formula & space group & theory & result \\
\hline
Hf$_6$RuZn & I4/mmm, #139 & r²SCAN & magnitude of e²qQ/h at the Zn site 8.73 MHz; max. NQR freq. (Zn) 2.62 MHz \\
Sc$_2$Ni$_{15}$Cu$_2$ & R-3m, #166 & r²SCAN & magnitude of e²qQ/h at the Cu site 11.6 MHz; max. NQR freq. (Cu) 5.79 MHz \\
CoGa$_4$Al & I4/mcm, #140 & r²SCAN & magnitude of e²qQ/h at the Ga site 21.9 MHz; max. NQR freq. (Ga) 11.9 MHz; zz component of the Al electric-field-gradient tensor in its principal axis system -4.99 ×10²¹ V/m²; η$_Q$(Al) 0.00; magnitude of e²qQ/h at the Al site 17.7 MHz; max. NQR freq. (Al) 5.30 MHz \\
ScTi$_2$Pd$_9$ & P4/mmm, #123 & r²SCAN & magnitude of e²qQ/h at the Ti site 1.36 MHz; max. NQR freq. (Ti) 0.291 MHz \\